Computed values

Calculations on the cesium nickel fluoride Cs2NiF6 in Fm-3m with HSEsol yield a calculated band gap of 4.33 eV.

Calculations on the sodium gold antimonide Na5AuSb2 in Pmma with r²SCAN+rVV10 yield a bulk modulus of 25 GPa.